Task: estimate the r²SCAN result for AlHSiSr (P3m1, #156).
Answer: maximum thickness-extensional electromechanical coupling coefficient k_t² 3.3 %, highest effective piezoelectric coefficient d33 along any direction 8.9 pC/N, maximum longitudinal piezoelectric constant e33 0.62 C m⁻², maximum e31,f 0.41 C m⁻², maximum piezoelectric voltage constant g33 over all directions 55.2 mV m/N and maximum piezoelectric energy-harvesting FOM (e31,f)²/(ε_0ε_r) 1.1 GPa